Simulation summary

Within r2SCAN, MgCu4In (#216) is found to have a root mean square Fermi speed of 0.77 ×10⁶ m/s, a coupling weighted logarithmic mean phonon energy of 14 meV, a coupling weighted root mean square phonon energy of 17 meV, a lambda times mean square phonon energy of 110 meV², a phonon energy below which half of lambda lies of 13 meV and a highest phonon energy of 38 meV.